First-principles data

Crystal, Space group, Case, Theory, Result
Ag7Ge, Fm-3m, "+1% biaxial strain in the (001) plane, other dimensions held", TPSS, density of states within about 0.2 eV of the Fermi energy 0.282 states/eV per atom
OsCu5, Cmmm, on the lattice of OsPt5, DFT (LDA), density of states within about 0.2 eV of the Fermi energy 0.937 states/eV per atom
Sc3RhIn2, P4/mmm, -, PBEsol+SOC, density of states within about 0.2 eV of the Fermi energy 0.648 states/eV per atom
ZrTi2W, P4/mmm, -, DFT (LDA), density of states within about 0.2 eV of the Fermi energy 1.588 states/eV per atom; avg. Fermi velocity vF 2.952 10⁵ m/s
MoPd7, P-6m2, -, DFT-r2SCAN, density of states within about 0.2 eV of the Fermi energy 0.829 states/eV per atom; Hill-averaged shear modulus GH 62.56 GPa; Young's modulus (Voigt–Reuss–Hill average) 170.4 GPa; elastic constant C11 300.8 GPa; elastic constant C12 164.0 GPa; elastic constant C13 144.1 GPa
CoNiSi2, P21/m, -, DFT-PBEsol, density of states within about 0.2 eV of the Fermi energy 0.369 states/eV per atom; spin polarisation near the Fermi level -24.86 %; largest local spin magnetic moment μ_spin 0.329 μ_B
TaSn2, P6422, "(0001) surface, 7.4 Å film", HSEsol+SOC, density of states within about 0.2 eV of the Fermi energy 0.637 states/eV per atom
LiCu2Ge, Fm-3m, -, WC, density of states within about 0.2 eV of the Fermi energy 0.233 states/eV per atom; avg. Fermi velocity vF 10.75 10⁵ m/s